DFT results

tetragonal Sr-Co-Zn-Ga compound SrCoZnGa2 (P4/mmm) was studied in revTPSS, where its reflectivity at 589 nm equals 52.31 %, its RI at 589 nm equals 4.177, its optical constant k at λ = 589 nm equals 2.870, its RI at 193 nm equals 1.071 and its optical constant k at λ = 193 nm equals 1.976.

Within DFT (PBEsol), trigonal titanium ruthenium iridium silicide TiRuIr2Si5 (P3m1) is found to have a reflectivity at 589 nm of 44.78 %, a RI at 589 nm of 2.948, an optical constant k at λ = 589 nm of 2.402, a RI at 193 nm of 2.235 and an optical constant k at λ = 193 nm of 2.520.